Computed values

formula & space group & system & functional & result \\
\hline
MgCdTe2 & R3m & electrons & HSE06 + spin-orbit coupling & S at carrier concentration 1e+18 cm⁻³ and T = 600 K -336 μV K⁻¹; S at carrier concentration 1e+19 cm⁻³ and T = 600 K -156 μV K⁻¹; S at carrier concentration 1e+20 cm⁻³ and T = 600 K -48 μV K⁻¹ \\
Fe6RhSi & P4/mmm, no. 123 & - & r²SCAN & Rh-site Vzz -0.38 ×10²¹ V/m²; electric field gradient asymmetry η at the rhodium nucleus 0.00; Si-site Vzz 0.20 ×10²¹ V/m²; electric field gradient asymmetry η at the silicon nucleus 0.00 \\